Simulation summary

Calculations on tetragonal BeCdGe2As4 (I-4) with r2SCAN meta-GGA yield a Fröhlich α for holes of 0.10 and a dimensionless Fröhlich coupling strength for conduction electrons of 0.087.
With r2SCAN meta-GGA, we obtain for CaMg5S6 (C2/m) a Fröhlich α for holes of 2.5 and a dimensionless Fröhlich coupling strength for conduction electrons of 1.6.
With r2SCAN meta-GGA, we obtain for cubic ordered ZnTe0.75Se0.25 (P-43m) a Fröhlich α for holes of 0.56 and a dimensionless Fröhlich coupling strength for conduction electrons of 0.28.